First-principles data

When free carriers (electrons) in Ba$_3$MoO$_6$ (space group C2/m, monoclinic) is calculated with r2SCAN with spin–orbit coupling, the Seebeck coefficient at 900 K and a carrier concentration of 1e+18 cm⁻³ is -712 μV/K, the Seebeck coefficient at 900 K and a carrier concentration of 1e+19 cm⁻³ is -514 μV/K, the Seebeck coefficient at 900 K and a carrier concentration of 1e+20 cm⁻³ is -320 μV/K and the Seebeck coefficient at 900 K and a carrier concentration of 1e+21 cm⁻³ is -144 μV/K.
When CoNiGa$_2$ (space group P4/mmm, tetragonal) is calculated with r²SCAN, the V/N is 12 Å^3/atom.
When BaThAl (space group R$\bar{3}$m, rhombohedral) is calculated with r2SCAN+rVV10, the mass per unit volume is 5.75 g/cm³, the energy above the convex hull of competing phases is 228 meV per atom, the cohesive energy (E$_{coh}$) is 4.12 eV/atom and the density of states at the Fermi level is 0.82 per eV per atom.
When Pt$_4$Cu$_5$ (space group I4/mmm, tetragonal) is calculated with r²SCAN, the calculated band gap is 0.0 eV.
We ran ensemble Monte Carlo (on r2SCAN's valleys corrected by HSE06) on Ag2Al2Te3Se (space group C2) and found that its drop in electron drift velocity from its peak to its value at twice the peak field is 28 %, its peak electron drift velocity is 1.65 10⁷ cm/s, its field strength at which the electron drift velocity rises to 90% of its maximum is 17 kV/cm, its μ$_e$ along the field (Monte Carlo) is 1200 cm2/V·s, its electric field at peak electron drift velocity is 23 kV/cm and its mean electron energy ⟨E⟩ (F = 100 kV/cm) is 0.645 eV.
We ran r2SCAN+U+rVV10 on Mn$_2$IBrCl$_2$ (space group R3m, rhombohedral) and found that its E_above_hull is 35 meV per atom, its mass per unit volume is 4.04 g/cm³ and its formation energy per atom including spin-orbit coupling is -1.303 eV/atom.
When B20 CoSi (space group P213) (-1.2% uniaxial strain along [110]) is calculated with PET-OMat-S (machine-learned potential), the V/N is 11 Å^3/atom.
When cubic CdSe(110) on tetragonal InGaSb$_2$(100) [zincblende (110)] is calculated with r2SCAN+rVV10 with dielectric-dependent hybrid r2SCAN band edges (remark: not checked against measurements), the valence-band edge of CdSe above that of InGaSb$_2$ is -1.64 eV and the conduction-band edge of CdSe above that of InGaSb$_2$ is 0.07 eV.